First-principles data

[r2SCAN] Al1 Fe1 Hf1 Rh1 (space group F-43m, No. 216), at T = 300 K: median free path (heat carriers) = 120 nm, median speed (heat carriers) = 3.0 km/s, median lifetime (heat carriers) = 32 ps
[r²SCAN with spin–orbit coupling] strontium nitride bromide (space group R-3m, No. 166), n-type carriers: highest power factor over relaxation time (300 K) = 11 ×10¹⁰ W/(m K² s), highest power factor over relaxation time (600 K) = 34 ×10¹⁰ W/(m K² s), highest power factor over relaxation time (900 K) = 62 ×10¹⁰ W/(m K² s)
[r2SCAN] Cu2 Hf1 Sc3 (space group P4mm, No. 99): states at the Fermi level = 0.96 per eV per atom
[r2SCAN] Ga1 Sc2 Zr1 (space group Pmm2, No. 25): density = 4.901 g/cm³, mean distance to the nearest neighbour = 2.972 Å, lattice constant a = 3.348 Å, lattice constant b = 4.147 Å, lattice constant c = 6.121 Å, mean distance from the Ga site to its 12 nearest neighbours = 3.099 Å
[r2SCAN] lithium orthogermanate (space group Cmcm, No. 63), at T = 600 K: lattice thermal conductivity = 5.0 W/(m K), isotopically pure lattice thermal conductivity = 5.0 W/(m K), lattice thermal conductivity in 100 nm grains = 4.1 W/(m K), lattice thermal diffusivity = 1.3 mm²/s, isochoric heat capacity = 3.94 MJ/(m³ K), heat capacity weighted anharmonic linewidth percent of frequency = 5.1
[r2SCAN] O2 S1 Sr2 Te1 Zn2 (space group P3m1, No. 156): gap slope with pressure = 38.2 meV/GPa, calculated gap slope with log volume = -2.23 eV, calculated least direct gap slope with log volume = -2.23 eV, hydrostatic bulk modulus = 58.4 GPa
[r²SCAN+rVV10] At1 Mo1 Se4 (space group P-1, No. 2): field gradient Vzz (Mo) = -2.51 ×10²¹ V/m², field gradient's asymmetry (Mo) = 0.94, quadrupole coupling size (Mo) = 1.34 MHz, highest NQR line (Mo) = 0.357 MHz, field gradient Vzz (At) = 101 ×10²¹ V/m², field gradient's asymmetry (At) = 0.47
[HSE06 with r²SCAN's spin-orbit shift] GeI2 on PbI2: calculated lower sheet's gap = 2.54 eV, calculated upper sheet's gap = 2.66 eV
[r²SCAN+rVV10] C11H15N3O5 (space group P-1, No. 2): shear modulus = 5.8 GPa, Young's modulus = 15.6 GPa, Poisson ratio = 0.34, density = 1.52 g/cm³, hydrostatic bulk modulus = 14.6 GPa, universal anisotropy index = 5.0
[r2SCAN] K1 Na1 O1 (space group P4/nmm, No. 129): highest phonon frequency = 430 cm-1, highest longitudinal phonon frequency at gamma = 430 cm-1, mean phonon frequency = 204 cm-1, Debye temperature of the mean phonon frequency = 392 K, widest phonon gap = 0 cm-1, zero point energy = 38.0 meV/atom
[r2SCAN] Fe3 Ga8 In1 Sc3 (space group Pm-3m, No. 221): shear modulus = 55 GPa, Young's modulus = 139 GPa
[r²SCAN+rVV10] Ba2 In2 La1 Sb4 (space group C2/m, No. 12): reflectance (450 nm) = 45 %, reflectance (550 nm) = 41 %, reflectance (633 nm) = 38 %, reflectance (650 nm) = 38 %
[r²SCAN+rVV10] C6H4S4 (space group P21/c, No. 14): calculated band gap = 1.37 eV
[r2SCAN] Co2 Cu1 La1 (space group R-3m, No. 166): calculated band gap = 0.00 eV
[HSE06] Mo4 S2 Se1 Te5 (space group Pm, No. 6): hole mass (harmonic mean over directions) = 1.586 m_e
[r2SCAN] Ca1 Zn8 (space group I4/mmm, No. 139): nearest neighbours (Zn–Zn) = 2.59 Å, nearest neighbours (Ca–Zn) = 2.95 Å